DFT results

PaPtCu intermetallic (space group #194)
functional: r²SCAN
ε2^inter(3 eV): 21
ε2^inter(5 eV): 11

Rh2HfGa intermetallic (space group #139)
functional: r²SCAN
ε2^inter(0.5 eV): 20
ε2^inter(0.75 eV): 14
ε2^inter(1 eV): 11
ε2^inter(1.25 eV): 13
ε2^inter(1.5 eV): 14
ε2^inter(2 eV): 16

samarium palladium silicide SmPdSi (space group #62)
functional: r²SCAN
ε2^inter(3 eV): 9.0
ε2^inter(5 eV): 9.7

samarium ruthenium germanide SmRuGe (space group #129)
functional: r²SCAN
ε2^inter(3 eV): 8.7
ε2^inter(5 eV): 10

Y4Ag3In (space group R-3m)
functional: r²SCAN
ε2^inter(3 eV): 10
ε2^inter(5 eV): 4.8

ScPd3Cu2 intermetallic (space group #65)
functional: r²SCAN
ε2^inter(3 eV): 13
ε2^inter(5 eV): 6.7

KSrPd4 intermetallic (space group #216)
functional: r²SCAN
ε2^inter(3 eV): 8.2
ε2^inter(5 eV): 4.7

LaZn2Al (space group Cmcm)
functional: r²SCAN
ε2^inter(3 eV): 15
ε2^inter(5 eV): 6.6

titanium zinc carbide Ti3ZnC (space group #221)
functional: r²SCAN
ε2^inter(0.5 eV): 0.86
ε2^inter(0.75 eV): 4.9
ε2^inter(1 eV): 12
ε2^inter(1.25 eV): 23
ε2^inter(1.5 eV): 19
ε2^inter(2 eV): 24

La3Ag2In9 (space group Immm)
functional: r²SCAN
ε2^inter(3 eV): 16
ε2^inter(5 eV): 6.0

Zr2Ti3Al intermetallic (space group #190)
functional: r²SCAN
ε2^inter(0.5 eV): 66
ε2^inter(0.75 eV): 35
ε2^inter(1 eV): 32
ε2^inter(1.25 eV): 30
ε2^inter(1.5 eV): 32
ε2^inter(2 eV): 28

YbBO2(OH) (space group P21/c)
functional: r²SCAN
ε2^inter(3 eV): 1.1
ε2^inter(5 eV): 0.28

YCu2Sn2 intermetallic (space group #11)
functional: r²SCAN
ε2^inter(3 eV): 14
ε2^inter(5 eV): 7.4

Sr2Pd4Ge3Bi (space group #115)
functional: r²SCAN
ε2^inter(3 eV): 5.0
ε2^inter(5 eV): 7.0

magnesium iridium silicide MgIr2Si2 (space group #139)
functional: r²SCAN
ε2^inter(0.5 eV): 13
ε2^inter(0.75 eV): 19
ε2^inter(1 eV): 17
ε2^inter(1.25 eV): 20
ε2^inter(1.5 eV): 16
ε2^inter(2 eV): 15

TiNiSi-type SnPtLa
functional: r²SCAN
ε2^inter(3 eV): 11
ε2^inter(5 eV): 9.6

Pt5Si (space group C2/m)
functional: r²SCAN
ε2^inter(0.5 eV): 106
ε2^inter(0.75 eV): 77
ε2^inter(1 eV): 56
ε2^inter(1.25 eV): 37
ε2^inter(1.5 eV): 32
ε2^inter(2 eV): 23

tetragonal RhTi
functional: r²SCAN
ε2^inter(0.5 eV): 42
ε2^inter(0.75 eV): 32
ε2^inter(1 eV): 25
ε2^inter(1.25 eV): 30
ε2^inter(1.5 eV): 30
ε2^inter(2 eV): 20

RhPt (space group R-3m)
functional: r²SCAN
ε2^inter(0.5 eV): 168
ε2^inter(0.75 eV): 76
ε2^inter(1 eV): 55
ε2^inter(1.25 eV): 45
ε2^inter(1.5 eV): 40
ε2^inter(2 eV): 23

BaZn6Al2 intermetallic (space group #123)
functional: r²SCAN
ε2^inter(3 eV): 13
ε2^inter(5 eV): 3.2

NbNi4Al3 intermetallic (space group #166)
functional: r²SCAN
ε2^inter(3 eV): 14
ε2^inter(5 eV): 10

SrAgIn2 intermetallic (space group #160)
functional: r²SCAN
ε2^inter(3 eV): 13
ε2^inter(5 eV): 3.0

barium silver gallium germanide BaAgGa2Ge (space group #44)
functional: r²SCAN
ε2^inter(0.5 eV): 50
ε2^inter(0.75 eV): 38
ε2^inter(1 eV): 23
ε2^inter(1.25 eV): 22
ε2^inter(1.5 eV): 19
ε2^inter(2 eV): 23

strontium scandium palladium arsenide Sr2ScPd3As4 (space group #115)
functional: r²SCAN
ε2^inter(3 eV): 10
ε2^inter(5 eV): 7.4

calcium lanthanum palladium germanide CaLaPd4Ge2 (space group #187)
functional: r²SCAN
ε2^inter(3 eV): 7.1
ε2^inter(5 eV): 6.4

cesium tin bromide Cs3Sn4Br12 (space group #229)
functional: r2SCAN+rVV10
ε2^inter(3 eV): 4.9
ε2^inter(5 eV): 3.2

titanium tantalum carbide TiTaC2 (space group #123)
functional: r²SCAN
ε2^inter(3 eV): 12
ε2^inter(5 eV): 11

Hf8ON2 (space group #12)
functional: r²SCAN
ε2^inter(0.5 eV): 41
ε2^inter(0.75 eV): 37
ε2^inter(1 eV): 29
ε2^inter(1.25 eV): 24
ε2^inter(1.5 eV): 19
ε2^inter(2 eV): 16

Hf4AlP (space group P4/mcc)
functional: r²SCAN
ε2^inter(3 eV): 13
ε2^inter(5 eV): 8.7

Pt6AlSn (space group P4/mmm)
functional: r²SCAN
ε2^inter(0.5 eV): 12
ε2^inter(0.75 eV): 17
ε2^inter(1 eV): 24
ε2^inter(1.25 eV): 31
ε2^inter(1.5 eV): 37
ε2^inter(2 eV): 39

V2MnFe intermetallic (space group #123)
functional: r²SCAN
ε2^inter(3 eV): 21
ε2^inter(5 eV): 9.6

La3CO2 (space group #70)
functional: r²SCAN
ε2^inter(0.5 eV): 8.3
ε2^inter(0.75 eV): 2.0
ε2^inter(1 eV): 1.0
ε2^inter(1.25 eV): 1.9
ε2^inter(1.5 eV): 3.6
ε2^inter(2 eV): 4.1